Calculated properties

Formula & Space group & Theory & Electron occupation of the 5d subshell per lanthanum atom & Centre of gravity of the occupied La 5d states with respect to the Fermi energy [eV] & Electron occupation of the 4f subshell per lanthanum atom & Centre of gravity of the occupied La 4f states with respect to the Fermi energy [eV] & Electron occupation of the 3d subshell per nickel atom & Centre of gravity of the occupied Ni 3d states with respect to the Fermi energy [eV] \\
\hline
La2Ni4ZnP3 & No. 115 & r2SCAN meta-GGA & 2.5 & -3.18 & 0.2 & -2.16 & 8.9 & -2.09 \\